First-principles data

- Re2FeB (space group P6_3/mmc, #194): r2SCAN meta-GGA stabilisation energy of spiral magnetic order with respect to the lowest-energy collinear order 0.0 meV per magnetic atom, turn angle per unit length of the magnetic spiral 0 ° per nm, canting angle from collinear alignment of the spin spiral's closest spins that rotate relative to each other 0.00 °